Computed values

Within optB88-vdW, cubic perovskite calcium zirconate is found to have a unit-cell volume of 70.13 Å³ and a number of formula units Z of 1.
SbTeO in I4/mmm was studied in PBEsol, where its conventional cell volume (Z = 4) equals 260.3 Å³ and its volume per atom equals 21.69 Å³.
AgSb2Cl12 in P-1 was studied in vdW-DF2, where its unit cell volume (Z = 1) equals 419.7 Å³ and its volume per atom equals 27.98 Å³.
Within r²SCAN+D4, cadmium telluromolybdate (CdMoTeO6) in P-421m is found to have a cell volume of 252.0 Å³, a number of formula units Z of 2 and a volume per atom of 14.00 Å³.